Calculated properties

* TlLi2I3 (space group #115): WC polycrystalline shear modulus in the Voigt-Reuss-Hill approximation 5.24 GPa, aggregate Young's modulus Y (VRH) 14.29 GPa, C11 30.02 GPa, C12 9.13 GPa, C13 12.51 GPa, C33 28.05 GPa
* NiB4 (space group #166): PET-OMat-S (machine-learned potential) polycrystalline shear modulus in the Voigt-Reuss-Hill approximation 153.9 GPa, aggregate Young's modulus Y (VRH) 380.6 GPa, C11 382.3 GPa, C12 122.8 GPa, C13 164.5 GPa, C33 542.1 GPa
* HgAgLiSiSe3Te (space group #1): PET-OMat-S (machine-learned potential) polycrystalline shear modulus in the Voigt-Reuss-Hill approximation 14.37 GPa, aggregate Young's modulus Y (VRH) 37.81 GPa, highest zone-center phonon frequency of the computed cell 391.6 cm-1, mixing energy relative to Ag2HgSiSe3Te and Li2HgSiSe3Te in the Cm structure -1.299 meV per atom, Poisson's ratio νH in the Hill approximation 0.316, polycrystalline longitudinal elastic wave velocity vl 3.136 km/s
* Ag2PdMg4 (space group #166): MACE-MPA-0 (machine-learned potential) polycrystalline shear modulus in the Voigt-Reuss-Hill approximation 22.78 GPa, aggregate Young's modulus Y (VRH) 59.63 GPa, C11 87.99 GPa, C12 42.28 GPa, C13 30.51 GPa, C33 86.92 GPa
* YLu3Cu4C4 (space group Cmmm): PBEsol polycrystalline shear modulus in the Voigt-Reuss-Hill approximation 59.54 GPa, aggregate Young's modulus Y (VRH) 155.2 GPa, highest zone-center phonon frequency of the computed cell 862.1 cm-1, energy per atom referenced to the I-42m atomic arrangement 1.677 meV per atom, Poisson's ratio νH in the Hill approximation 0.304, polycrystalline longitudinal elastic wave velocity vl 4.946 km/s
* Sn3Si4Ge7 (space group #160), ordered R3m structure with 29% unlike-atom pairs: PET-OMat-S (machine-learned potential) polycrystalline shear modulus in the Voigt-Reuss-Hill approximation 36.00 GPa, aggregate Young's modulus Y (VRH) 89.06 GPa, C11 106.9 GPa, C12 30.56 GPa, C13 28.14 GPa, C33 121.0 GPa
* cubic Laves phase Al2Pu: MACE-MPA-0 (machine-learned potential) (remark: not the ground state) polycrystalline shear modulus in the Voigt-Reuss-Hill approximation 46.56 GPa, aggregate Young's modulus Y (VRH) 117.5 GPa, C11 161.5 GPa, C12 42.53 GPa, C44 39.49 GPa, Poisson's ratio νH in the Hill approximation 0.262
* Ni5PtSi6 (space group #25): PET-OMat-S (machine-learned potential) (remark: doubtful) polycrystalline shear modulus in the Voigt-Reuss-Hill approximation 50.45 GPa, aggregate Young's modulus Y (VRH) 137.9 GPa, Poisson's ratio νH in the Hill approximation 0.367, polycrystalline longitudinal elastic wave velocity vl 5.667 km/s, transverse acoustic velocity vT in polycrystalline form 2.600 km/s, Debye temperature ΘD from the average sound velocity 379.1 K
* ordered InCl0.4Br0.6 (space group #12): PBEsol polycrystalline shear modulus in the Voigt-Reuss-Hill approximation 5.52 GPa, aggregate Young's modulus Y (VRH) 15.22 GPa, highest zone-center phonon frequency of the computed cell 123.4 cm-1, Poisson's ratio νH in the Hill approximation 0.380, polycrystalline longitudinal elastic wave velocity vl 2.517 km/s, transverse acoustic velocity vT in polycrystalline form 1.109 km/s
* GaZnAgSe3 (space group #8): MACE-MPA-0 (machine-learned potential) polycrystalline shear modulus in the Voigt-Reuss-Hill approximation 17.98 GPa, aggregate Young's modulus Y (VRH) 48.12 GPa, Poisson's ratio νH in the Hill approximation 0.338, polycrystalline longitudinal elastic wave velocity vl 3.732 km/s, transverse acoustic velocity vT in polycrystalline form 1.845 km/s, Debye temperature ΘD from the average sound velocity 210.5 K
* AlTi2InSb4 (space group #160): SevenNet-0 (machine-learned potential) polycrystalline shear modulus in the Voigt-Reuss-Hill approximation 4.21 GPa, aggregate Young's modulus Y (VRH) 12.23 GPa, C11 56.32 GPa, C12 50.17 GPa, C13 34.24 GPa, C33 52.42 GPa
* Pb3MgS2Se2 (space group #25): PET-OMAD-S (machine-learned potential) polycrystalline shear modulus in the Voigt-Reuss-Hill approximation 26.05 GPa, aggregate Young's modulus Y (VRH) 67.25 GPa, Poisson's ratio νH in the Hill approximation 0.291, polycrystalline longitudinal elastic wave velocity vl 3.512 km/s, transverse acoustic velocity vT in polycrystalline form 1.908 km/s, Debye temperature ΘD from the average sound velocity 216.2 K
* Ga8As3PSb4 (space group #166): MACE-MPA-0 (machine-learned potential) polycrystalline shear modulus in the Voigt-Reuss-Hill approximation 24.47 GPa, aggregate Young's modulus Y (VRH) 63.65 GPa, C11 87.93 GPa, C12 35.41 GPa, C13 42.01 GPa, C33 66.82 GPa
* NbMo4 (space group Fmmm): PET-MAD-S 1.6 (machine-learned potential) polycrystalline shear modulus in the Voigt-Reuss-Hill approximation 87.10 GPa, aggregate Young's modulus Y (VRH) 222.4 GPa, Poisson's ratio νH in the Hill approximation 0.277, polycrystalline longitudinal elastic wave velocity vl 5.370 km/s, transverse acoustic velocity vT in polycrystalline form 2.985 km/s, Debye temperature ΘD from the average sound velocity 391.2 K [measured: Nb0.2Mo0.8 (alloy, bcc, Im-3m): Debye temperature = 461 K (calorimetric)]
* Ga2In2S3Te (space group #156): MACE-MPA-0+D3(BJ) (machine-learned potential) polycrystalline shear modulus in the Voigt-Reuss-Hill approximation 20.39 GPa, aggregate Young's modulus Y (VRH) 51.45 GPa, C11 74.99 GPa, C12 26.32 GPa, C13 16.49 GPa, C33 59.11 GPa
* CuCsF6 (space group #148): r²SCAN polycrystalline shear modulus in the Voigt-Reuss-Hill approximation 4.62 GPa, aggregate Young's modulus Y (VRH) 12.66 GPa, C11 28.84 GPa, C12 11.82 GPa, C13 6.19 GPa, C33 39.73 GPa